Calculated properties

InGa2NPAs (#1) | DFT-HSE06 | volume of the unit cell 229.6 Å³ | number of atoms in the cell 12
MgCdZn2O4 (#38) | DFT-PBEsol | volume of the unit cell (16 atoms) 215.4 Å³ | volume per atom 13.46 Å³
Sr3CoC3N3 (#176) | r2SCAN+rVV10 | volume of the unit cell (Z = 2) 347.4 Å³
Sr3AsN (Pnma) | r2SCAN+rVV10 | volume of the unit cell (20 atoms) 520.6 Å³ | volume per atom 26.03 Å³